crystal & symmetry & system & theory & remark & result & measured \\
\hline
cubic Hf₃Pd & Pm-3n & - & DFT (r2SCAN) & - & D(E) averaged from about 0.2 eV below to about 0.2 eV above E_F 1.107 states/eV per atom & - \\
cubic CuSnSb & F-43m & - & DFT (r2SCAN) & metallic, and in good metals electrons carry most of the heat & bulk modulus divided by modulus of rigidity 4.86; speed of longitudinal sound waves 3.51 km s⁻¹; shear wave velocity 1.41 km s⁻¹; Debye sound velocity v_D 1.60 km s⁻¹; Debye temperature 167 K; theoretical minimum κ_L 0.43 W/mK & - \\
triclinic Sn₂MoF₈ & P-1 & - & r²SCAN+U+rVV10 & - & m_e* at 12° from [110] 4.1 m_0; m_e* at 12° from the ab-plane normal 8.1 m_0; effective electron mass m*_e (∥ [1−10]) 35 m_0 & - \\
D03 YMg₃ & Fm-3m & - & DFT (r2SCAN) & - & electronic DOS at the Fermi energy 0.45 per eV per atom & - \\
Rb2CoF4 & I4/mmm & - & hybrid DFT (HSE06) & - & computed minimum direct energy gap 5.10 eV & - \\
a-Co₆₂B₂₈Si₁₀ & - & - & DFT (r2SCAN) & a learned potential made the glass & density ρ 7.63 g cm⁻³ & - \\
orthorhombic CdZnHg₂STe₃ & Amm2 & -2.4% (001) biaxial strain & DFT-PBEsol & - & computed band-gap energy 0.00 eV & - \\
chalcopyrite MgSnAs₂ & - & (110) facet & DFT (r2SCAN) & on (110), next to As and Mg & DFT-r2SCAN reaction barrier for H₂ dissociation from the adsorbed molecular precursor 1.08 eV; ΔE‡_diss from H₂(g) (r²SCAN) 0.982 eV; E_ads(dissociated H₂, adjacent fragments, r2SCAN) 0.77 eV; transition-state (TS) energy for H₂ splitting at the r2SCAN level 0.98 eV & - \\
rhombohedral Tl₃Lu₃WO₁₂ & R3 & - & DFT (r2SCAN) & - & net spin moment 0.00 μ_B/atom & - \\
trigonal Sc₄Nb₅C₄N₅ & P-3m1 & spin-orbit: if heavy & isotropic Eliashberg theory in r²SCAN & - & superconducting critical temperature T_c from the isotropic Eliashberg equations 13.4 K & - \\
monoclinic K₃Al₂As₃ & P2₁/m & H in an interstitial position (Hᵢ), at the allowed chemical potentials that minimize its formation energy & r²SCAN+rVV10 with HSE06 band edges & - & defect formation energy at the valence band maximum (q = +1) 0.42 eV; defect formation energy at the valence band maximum (q = -1) 2.44 eV & - \\
tetragonal strontium aluminum niobate & P4/mmm & ordered, space group P4/mmm, 67% unlike pairs & HSE06+BSE & - & binding energy of the lowest zero-momentum exciton 0.515 eV; BSE refractive index at 589 nm 2.156 & - \\
orthorhombic RbBaMnO₄ & Pnma & (210) facet, O termination above O, from the bulk band edges & hybrid DFT (HSE06) & - & surface EA 2.47 eV & - \\
melt-quenched amorphous Ge₁₅P₁₅Se₃₅Te₃₅ & - & - & r²SCAN+rVV10 & a learned potential made the glass & high-frequency relative permittivity (ε_∞) 10.0; static dielectric constant (electronic + ionic) 13.6 & - \\
cubic Ga₇AlAs₈ & F-43m & free holes & HSE06+SOC & - & S (900 K, doping 1e+18 cm⁻³) 625 μV K⁻¹; S (900 K, doping 1e+19 cm⁻³) 428 μV K⁻¹; S (900 K, doping 1e+20 cm⁻³) 243 μV K⁻¹; S (900 K, doping 1e+21 cm⁻³) 103 μV K⁻¹ & - \\
CsLaVSe4 & P21/m & - & r²SCAN+rVV10 & - & occupied V 3d band center relative to the valence band maximum -2.68 eV; number of electrons in occupied 4p states per Se atom 4.6; occupied Se 4p band center relative to the valence band maximum -2.85 eV & - \\
trigonal Ti₆O & P-31c & -1% (0001) biaxial strain & DFT-PBEsol & - & D(E) averaged from about 0.4 eV below to about 0.4 eV above E_F 0.820 states/eV per atom; ΔE vs. the undeformed cell 2.791 meV atom⁻¹; avg. in-plane stress (+ = tension) -2.921 GPa & - \\
monoclinic C₁₂H₉I₂N₃Pb & Cc & - & r²SCAN+rVV10 & - & elastic stiffness constant C44 12.0 GPa; elastic stiffness constant C55 3.7 GPa; elastic stiffness constant C66 0.6 GPa; elastic stiffness constant C15 0.2 GPa; elastic stiffness constant C25 2.5 GPa; elastic stiffness constant C35 0.3 GPa & - \\
tetragonal V₂Fe₃Al & P4/mmm & - & DFT (r2SCAN) & - & d ln μ/d ln V of the magnetic moment μ 4.07; bulk modulus 177 GPa & - \\
amorphous Ge27Se26Te26S21 & - & - & r²SCAN+rVV10 & a learned potential made the glass & mean Z*_Ge 2.48 e; mean Z*_S -1.59 e; mean Z*_Se -1.23 e; mean Z*_Te -0.08 e & - \\
trigonal Bi₃SCl₇ & P3m1 & - & r²SCAN+rVV10 & - & formation energy relative to the convex hull 43 meV atom⁻¹; cohesive energy per atom 2.89 eV atom⁻¹; density ρ 4.57 g cm⁻³; SOC-corrected formation energy -0.968 eV atom⁻¹ & - \\
WO3 & Fd-3m & - & r²SCAN, of the electrons alone, at long wavelengths & - & birefringence Δn 0.000; refractive index (RI) 2.310 & WO3 (P21/c): size of the birefringence 0.42 (single crystal, 298 K, maximum birefringence, modified Chaulnes method), refractive index 2.3 \\
tetragonal Zn₂SbBr & I-42d & - & RS-DDH & - & computed direct band gap 1.867 eV & - \\
monoclinic InGa₂AlO₆ & C2/c & (001) facet, O termination above 2 O, from the bulk band edges & hybrid DFT (HSE06) & - & surface IP 8.18 eV & - \\